DFT results

Crystal; System; Functional; Median mean free path of heat-carrying phonons [nm]; Median velocity of the phonons responsible for heat conduction [km/s]; Thermal-conductivity-weighted median phonon lifetime [ps]
brown phase BaNd₂CuO₅; temperature: 600 K; DFT (r2SCAN); 6.8; 2.6; 2.8